Simulation summary

According to r²SCAN with HSE06 band edges, Ho incorporated on the La sublattice in monoclinic lanthanum dititanate (2a site, fractional coordinates 0.28, 0.1, 0.61, growth limit where the defect forms most readily) (remark: further charges may be stable) has an E_form at the VBM (q = 0) of 0.30 eV and an E_form at the VBM (q = -2) of 9.49 eV. At the r²SCAN+rVV10 with HSE06 band edges level, Mg incorporated on the La sublattice in BaLaAuSeS2 (Cmcm, orthorhombic) (growth conditions giving the lowest defect formation energy) shows an E_form at the VBM (q = +1) of 1.33 eV, an E_form at the VBM (q = 0) of 1.59 eV and an E_form at the VBM (q = -1) of 1.87 eV.